Simulation summary

compound  symmetry  theory  result
Mg3In2S6  R3  hybrid DFT (HSE06)  conventional cell volume (hexagonal axes) 823.4 Å³; number of atoms in the cell 33
AgCu8  C2/m  DFT (PBEsol)  unit-cell volume (Z = 2) 215.0 Å³
Co8Ge  I4/mmm  DFT (r2SCAN)  unit cell volume (Z = 2) 200.7 Å³
silver subfluoride (Ag2F)  P-3m1  DFT (PBEsol)  conventional cell volume (3 atoms) 43.11 Å³